MgCu₂SiSeTe₃ in Cm, biaxially strained by +2.25% in the (001) plane by HISS => calculated smallest direct gap 1.998 eV, energy relative to the unstrained cell 5.501 meV/atom, mean in-plane stress, positive in tension 1.462 GPa
rubidium barium copper chloride (RbBaCuCl₄) in P2₁/m by r2SCAN+rVV10 => nearest neighbours (Cu–Cl) 2.25 Å, nearest neighbours (Ba–Cl) 3.06 Å, nearest neighbours (Rb–Cl) 3.30 Å
NaCuH3 in P-1 by DFT (r2SCAN) => energy above hull 49 meV/atom, cohesive energy 2.48 eV/atom, density 2.24 g/cm³
Sc₂Hf₂Co₃ intermetallic in R3̄m by DFT (PBEsol) => bulk modulus 131 GPa
Pnma YScO3(001) on R-3m CdCN2(11-20) by r2SCAN+rVV10 with HSE06 band edges => valence offset (film less substrate) -0.57 eV, conduction offset (film less substrate) 2.13 eV
silver copper platinum oxide (AgCuPtO₄) in Imma by r2SCAN+U => volume 12 Å³ per atom
Ta₂WCr intermetallic in Fm3̄m by DFT (r2SCAN) => absorption of a small sphere in water (400 to 700 nm) 11 μm²/μm³, absorption of a small sphere in water (700 to 1350 nm) 5.2 μm²/μm³
a-Hf₃₁.₇Lu₇.₉O₃₀.₂N₃₀.₂ by r2SCAN+rVV10 (remark: a learned potential made the glass) => Cahill-Pohl minimum thermal conductivity at 300 K 0.85 W/(m K), Cahill-Pohl minimum thermal conductivity at high temperature 0.94 W/(m K), longitudinal speed of sound 4.68 km/s, transverse speed of sound 2.37 km/s
Zr₅Pt intermetallic in Cm by DFT (r2SCAN) => mean Bader basin volume (Zr) 21.1 Å³, mean Bader basin volume (Pt) 26.9 Å³
In2CdF4 in I4/mmm by r2SCAN+rVV10 => lowest optical phonon at the zone centre (negative if imaginary) 62.68 cm⁻¹
rubidium gallium sulfide (RbGaS₂) in C2/c, at a temperature of 300 K by r2SCAN+rVV10 => frequency below which heat is carried in 100 nm grains (50%) 35 cm-1, frequency below which heat is carried in 100 nm grains (90%) 177 cm-1
strontium scandium gallium sulfide (Sr₂ScGaS₅) in Cmc2₁, self-trapped hole (STH) by DFT (r2SCAN) => trapping energy 0.15 eV, level above valence band 0.76 eV, distortion energy 0.61 eV
cobalt zinc germanide (Co₂Zn₂Ge) in P3̄m1 by MACE-MPA-0 (machine-learned potential) => lowest optical phonon at the zone centre (negative if imaginary) 114.3 cm⁻¹
SrNi₂SiGe in Fmm2 by DFT (PBEsol) => density of states within about 0.4 eV of the Fermi level 0.632 states/eV per atom, highest zone-centre vibration of the computed cell 351.9 cm⁻¹, energy of mixing from SrNi2Si2 and SrNi2Ge2 in the I4/mmm structure -0.352 meV/atom
lutetium lithium oxide (LuLiO₂) in P6₃/mmc by DD-r2SCANH+SOC => calculated smallest direct gap 5.893 eV
Ba₄(HF₂)(PF₆)₃F₄ in P1̄ by DFT (r2SCAN) => energy of formation -3.3 eV per atom
a-Si₃₆.₅Al₅.₉O₉.₂N₄₈.₄ by r2SCAN+rVV10 (remark: a learned potential made the glass) => density 3.006 g/cm³, Young's modulus 232.834 GPa, mean coordination of the cations 4.051, mean bond length 1.753 Å, formation energy -1.354 eV/atom
cesium barium manganese oxide (CsBaMnO₄) in Pnma by r2SCAN+U => energy of formation -2.2 eV per atom
strontium iridium cobalt silicide (SrIrCoSi₂) in I4̄m2 by DFT (LDA) => density of states within about 0.4 eV of the Fermi level 0.443 states/eV per atom
tetragonal Pt₂Si(112)/cubic SrO(100) by r2SCAN+rVV10 => shortest distance across 1.66 Å, interface dipole 2.05 eV
HfNi₃ intermetallic in Pm3̄m by PET-OMat-S (machine-learned potential) => volume 13 Å³ per atom
calcium platinum oxide (Ca₂Pt₃O₈) in R3̄m, Pt-on-Ca antisite (Pt_Ca), host decomposition products as atomic reservoirs by r2SCAN with HSE06 band edges (remark: further charges may be stable) => formation energy with Fermi level in mid gap 1.91 eV
C₁₂H₁₂Br₂CdN₂O₂ in P1̄, missing Br atom (v_Br), host decomposition products as atomic reservoirs by r2SCAN+rVV10 with HSE06 band edges (remark: further charges may be stable) => formation energy with Fermi level in mid gap 0.51 eV
a-Al₁₉.₅Y₁₁.₂Si₁₀.₈O₄₀.₄N₁₈.₁ by r2SCAN+rVV10 (remark: a learned potential made the glass) => density 3.673 g/cm³, Young's modulus 132.907 GPa, mean coordination of the cations 4.718, mean bond length 1.977 Å, formation energy -2.693 eV/atom